PET-OMAD-S (machine-learned potential) predicts that In3GaAl8As12 (space group Cm) has an E_form of -0.36 eV/atom.

r2SCAN+D3(BJ) gives Li2Au2TiS4 (space group I-42m) an E_form of -1.01 eV/atom.

r2SCAN predicts that Zr3Co2Al5 (space group P4/mbm) has an E_form of -0.56 eV/atom.

r2SCAN+rVV10 gives RuO3 (space group P2_1) an E_form of -0.74 eV/atom.

r2SCAN+rVV10 gives K3TiMn2P3S (space group Cm) an E_form of -0.82 eV/atom.

r2SCAN+D3 predicts that Ni2VGa (space group Fm-3m) has an E_form of -0.32 eV/atom.

r2SCAN predicts that V12CrSn3 (space group Pmmm) has an E_form of -0.07 eV/atom.

r2SCAN predicts that Ta3Re2C (space group P4132) has an E_form of -0.35 eV/atom.

r2SCAN gives AgAu3Sn (space group Cmcm) an E_form of -0.03 eV/atom.

r2SCAN gives WAs2 (space group C2/m) an E_form of -0.07 eV/atom.

r2SCAN gives Li7Nb8O24 (space group P1) an E_form of -2.73 eV/atom.

r2SCAN+rVV10 gives C2H18N8O8P2 (space group P-1) an E_form of -0.83 eV/atom.

OFR2 predicts that MgMnAu2 (space group P4/mmm) (remark: doubtful: it includes the strain energy of another functional's geometry) has an E_form of -0.33 eV/atom.

r2SCAN gives KNaSiF6 (space group Pna2_1) an E_form of -3.37 eV/atom.

r2SCAN predicts that Y2CoRhAl4 (space group Amm2) has an E_form of -0.69 eV/atom.

r2SCAN predicts that a random alloy of Fe0.233Ni0.767B (space group Cmcm) has an E_form of -0.25 eV/atom.

r2SCAN gives Ta5Nb4 (space group Fmmm) an E_form of 0.00 eV/atom.

r2SCAN+D4 gives Ra5Hg3Sb (space group Cmmm) an E_form of -0.62 eV/atom.

r2SCAN predicts that BaPtSnSi2 (space group I4mm) has an E_form of -0.63 eV/atom.

HSE06 gives RbAlBiH (space group R3m) an E_form of -0.32 eV/atom.

r2SCAN gives RhPdCuSb (space group F-43m) an E_form of -0.26 eV/atom.

PBEsol predicts that Sc2Zr2Cu (space group I4/mmm) has an E_form of -0.09 eV/atom.

r2SCAN predicts that Mn3Al5 (space group I-42d) has an E_form of -0.26 eV/atom.

r2SCAN predicts that La2NiGaSi2 (space group Imm2) has an E_form of -0.79 eV/atom.